First-principles data

formula, space group, functional, unit cell volume [Å³], number of atoms in the cell
LiBaGa2AlN4, P42/m, r2SCAN+rVV10, 449.3, 36